Calculated properties

hybrid DFT (HSE06) predicts that orthorhombic ZnRb2S2 (space group No. 72) has a calculated least direct gap of 3.77 eV.